Crystal & Symmetry & Theory & Result \\
\hline
tetragonal Rh$_{4}$Mg$_{4}$Ca$_{5}$ & I4/m & r²SCAN & interband ε2 (3 eV) 9.0; interband ε2 (5 eV) 2.8 \\
orthorhombic NiNbTa & Ima2 & r²SCAN & interband ε2 (3 eV) 20; interband ε2 (5 eV) 10 \\
tetragonal InZn$_{2}$SrGe & I4mm & r²SCAN & interband ε2 (0.5 eV) 21; interband ε2 (0.75 eV) 16; interband ε2 (1 eV) 11; interband ε2 (1.25 eV) 15; interband ε2 (1.5 eV) 22; interband ε2 (2 eV) 21 \\
Fe2MnAl & P4mm & r²SCAN & interband ε2 (3 eV) 13; interband ε2 (5 eV) 6.8 \\
hexagonal Nd$_{5}$Ge$_{3}$C & P6$_{3}$/mcm & r²SCAN & interband ε2 (3 eV) 10; interband ε2 (5 eV) 11 \\
Y6InAs2Se3 & C2/m & r²SCAN+rVV10 & interband ε2 (0.5 eV) 25; interband ε2 (0.75 eV) 15; interband ε2 (1 eV) 14; interband ε2 (1.25 eV) 13; interband ε2 (1.5 eV) 9.9; interband ε2 (2 eV) 6.8 \\
tetragonal RuCeAsO & P4/nmm & r²SCAN & interband ε2 (0.5 eV) 19; interband ε2 (0.75 eV) 15; interband ε2 (1 eV) 15; interband ε2 (1.25 eV) 11; interband ε2 (1.5 eV) 15; interband ε2 (2 eV) 15 \\
Y2NiRuAl & Imm2 & r²SCAN & interband ε2 (3 eV) 16; interband ε2 (5 eV) 6.1 \\